r²SCAN run on In3Pd3Mg2 [P6_3/mcm] finished: field gradient Vzz (Mg) = -0.46 ×10²¹ V/m², field gradient's asymmetry (Mg) = 0.00, quadrupole coupling size (Mg) = 2.23 MHz, highest NQR line (Mg) = 0.670 MHz, field gradient Vzz (Pd) = -5.25 ×10²¹ V/m², field gradient's asymmetry (Pd) = 0.88
a learned potential, on slabs that it relaxed and DFT didn't run on In2W3Ti2K [P4/nmm] finished: mean surface energy of the equilibrium shape, from slabs that a learned potential relaxed and DFT didn't = 0.37 J/m², share of the equilibrium shape on its main form of face, from slabs that a learned potential relaxed and DFT didn't = 83 %, flatness of the equilibrium shape, from slabs that a learned potential relaxed and DFT didn't = 9.57, elongation of the equilibrium shape, from slabs that a learned potential relaxed and DFT didn't = 1, sphericity of the equilibrium shape, from slabs that a learned potential relaxed and DFT didn't = 0.45
r²SCAN run on CoErC2 [Amm2] finished: phonon energy below which half of the resistivity at 77 K lies = 16 meV
r²SCAN run on GaCoV2 [Ama2] finished: formation energy = -0.20 eV per atom